Formula	Space group	Theory	Result
VIn4	Im-3m, No. 229	r2SCAN	unit-cell volume 252.8 Å³; number of atoms in the cell 10; volume per atom 25.28 Å³
Al4As3Sb	Cm	PBEsol	unit-cell volume 390.7 Å³; number of formula units Z 2; volume per atom 24.42 Å³
Ta2Ti3Ge	R-3m, No. 166	r2SCAN	unit-cell volume (hexagonal axes) 299.6 Å³; number of atoms in the cell 18; volume per atom 16.64 Å³
Co4Ga3Al	P4/mmm	r2SCAN	unit-cell volume 92.32 Å³; number of atoms in the cell 8
RuZn15Sn16Sb32	P-4	PBEsol	unit-cell volume (64 atoms) 1982 Å³
BaCaRhH5	Imm2	r2SCAN	unit-cell volume 226.1 Å³; number of atoms in the cell 16
BaCdAlSi2	P3m1	PBE	unit-cell volume 130.4 Å³; number of formula units Z 1
RhCuAl4	P4/mmm	PET-OMat-S (machine-learned potential)	unit-cell volume 100.4 Å³; number of formula units Z 1
NiAs-type nickel bismuthide	-	PBE	unit-cell volume 79.45 Å³; number of atoms in the cell 4
Zn3STe2	P-3m1, No. 164	PET-OMAD-S (machine-learned potential)	unit-cell volume 121.5 Å³; number of atoms in the cell 6; volume per atom 20.25 Å³
Cs2SrSn2Se4	C2/m	r2SCAN	unit-cell volume 639.4 Å³; number of atoms in the cell 18
Y2HfB6	R-3m, No. 166	rev-vdW-DF2	unit-cell volume (hexagonal axes, 27 atoms) 302.6 Å³; volume per atom 11.21 Å³